Simulation summary

Calculations on orthorhombic AmBr$_3$ (americium(III) bromide) (space group Cmcm, orthorhombic) with r2SCAN+rVV10 yield a minimum americium–bromine bond distance d$_{min}$ of 2.88 Å.